Calculated properties

TiMg3O5 (space group Pbam) | r2SCAN | magnetic moment 0.00 μB/formula unit
VNbBr2Cl2 (space group P2/c) | r2SCAN+U+rVV10 | magnetic moment 0.00 μB per formula unit
Nb2CoO6 (space group P42/mnm) | r2SCAN+rVV10 | total magnetic moment 0.00 μB per formula unit
Rb2NaTmF6 (space group I4/m) | r2SCAN (remark: 4f moments left out) | total magnetic moment 0.00 μB/formula unit
Pb2Ir2O5 (space group P4/mmm) | PBEsol (remark: another spin order may be lower) | total magnetic moment 1.68 μB per formula unit
Pb2Ag5O6 (space group P-31m) | r2SCAN | magnetic moment 0.00 μB per formula unit
CrTiHf2N4 (space group Cmmm) | PBEsol (remark: another spin order may be lower) | total spin moment 1.46 μB/formula unit
Ta4Ge2C3 (space group P-3m1) | r2SCAN | magnetic moment 0.00 μB/formula unit